Formula & Symmetry & Functional & Remark & Result \\
\hline
thallium niobium fluoride (TlNbF₆) & R3̄, rhombohedral & r2SCAN & - & magnetic moment 0.00 μB per formula unit \\
holmium bismuth sulfide (HoBiS₃) & R3c, rhombohedral & r2SCAN & 4f moments left out & magnetic moment 0.00 μB/formula unit \\
barium silver fluoride (Ba₂AgF₈) & Immm, orthorhombic & r2SCAN & - & magnetic moment 0.00 μB/formula unit \\
rubidium magnesium vanadium fluoride (Rb₂MgV₃F₁₂) & C2/m, monoclinic & r²SCAN+U & - & total spin moment 7.00 μB per formula unit \\
Si11As4 & F-43m & r²SCANh & - & total magnetic moment per formula unit 0.00 μB \\
AgZn2GaSe4 & I-42m & r2SCAN & - & total spin moment 0.00 μB per formula unit \\
Sr2Nb2SiO7 & P21 & r2SCAN & - & net magnetic moment 0.00 μB per formula unit \\
Li-In compound Li₃In & Fm3̄m, cubic & r2SCAN & - & net magnetic moment per f.u. 0.00 Bohr magnetons \\
K2HAsO4 & P21 & r2SCAN & - & total magnetic moment 0.00 μB per formula unit \\
MoNaO₆Si₂ & P1̄, triclinic & r2SCAN & - & net magnetic moment per f.u. 0.00 Bohr magnetons \\
CaTl2In & P4/mmm & PBEsol & - & magnetic moment per formula unit 0.00 μB \\
silver nickel palladium oxide (Ag₃Ni₃PdO₈) & C2/m, monoclinic & r²SCAN+U & - & magnetic moment 0.84 μB/formula unit \\